| Formula | Symmetry | Functional | Remark | Result |
|---|---|---|---|---|
| AlZn2 | P-3m1, no. 164 | DFT (r2SCAN) | - | unit cell volume 44.73 Å³; number of atoms in the cell 3 |
| PoSe2 | C2/m, no. 12 | optB86b-vdW | doubtful: it relaxed to a cell whose proportions differ from the given one's by over 8% | unit cell volume (Z = 2) 169.2 Å³ |
| C5H2NBrCl4 | P1, no. 1 | r²SCAN+D4 | - | unit cell volume 239.3 Å³; number of atoms in the cell 13 |
| AuPtLaMg | R3m, no. 160 | DFT-PBEsol | - | unit cell volume (hexagonal axes, 12 atoms) 260.7 Å³ |
| PbHgBr2I2 | C2/m | DFT (LDA) | - | unit cell volume (Z = 2) 401.4 Å³ |
| Ni8La2SiGe | Immm, no. 71 | DFT-PBEsol | - | unit cell volume 337.3 Å³; number of formula units Z 2 |
| Ga2CoRh3 | P-3m1, no. 164 | hybrid DFT (HSE06) | - | unit cell volume (6 atoms) 80.18 Å³; volume per atom 13.36 Å³ |
| Ir3Sr2Ge | R-3m, no. 166 | DFT (r2SCAN) | - | unit cell volume (hexagonal axes) 342.9 Å³; number of formula units Z 3 |
| CaBa2S3 | P-3m1, no. 164 | hybrid DFT (HSE06) | - | unit cell volume (6 atoms) 176.6 Å³ |
| Mg3CoC3N3 | P6_3/m, no. 176 | DFT (r2SCAN) | - | unit cell volume (20 atoms) 240.2 Å³ |
| CoY6Se5 | C2/m, no. 12 | DFT (r2SCAN) | - | unit cell volume 582.2 Å³; number of atoms in the cell 24 |
| SnGe2SeTe2 | Cm, no. 8 | CHGNet 0.3.0 (machine-learned potential) | doubtful: it relaxed to a cell whose proportions differ from the given one's by over 8% | unit cell volume (12 atoms) 341.2 Å³ |